We ran DD-RSH-CAM on the H interstitial (H_i) in Ba4Ga2O7 (#14) and found that its transition level above valence band (+1/-1) is 4.64 eV and its transition level below conduction band (+1/-1) is 1.92 eV.
When a substitutional F impurity at the Te site (F_Te) in ordered Hg0.25Cd0.75Te (#215) is calculated with r2SCAN+rVV10 with HSE06 band edges, the transition level above valence band (+1/-1) is 0.80 eV and the transition level below conduction band (+1/-1) is 0.32 eV.
We ran r2SCAN with HSE06 band edges on a substitutional C impurity at the N site (C_N) in Mg3MoN4 (#31) (site 4b at 0.23 0.68 0.6) and found that its transition level above valence band (+1/0) is 0.98 eV, its transition level below conduction band (+1/0) is 3.28 eV, its transition level above valence band (0/-1) is 1.72 eV and its transition level below conduction band (0/-1) is 2.53 eV.
When an As vacancy defect (Vac_As) in ZnGa4As4S (#160) (site 3a at 0 0 0.95) is calculated with DD-RSH-CAM (remark: further charges may be stable), the transition level above valence band (+3/+1) is 0.25 eV, the transition level below conduction band (+3/+1) is 1.37 eV, the transition level above valence band (+1/-1) is 0.95 eV and the transition level below conduction band (+1/-1) is 0.66 eV.